Ra2EuB6O12 (#148) was studied in r²SCAN, where its Eu 5d PDOS per atom integrated over occupied states equals 0.7, its centre of gravity of the occupied Eu 5d states with respect to the Fermi energy equals -7.36 eV, its Eu 4f PDOS per atom integrated over occupied states equals 7.0, its B 2p PDOS per atom integrated over occupied states equals 0.9 and its centre of gravity of the occupied B 2p states with respect to the Fermi energy equals -9.21 eV.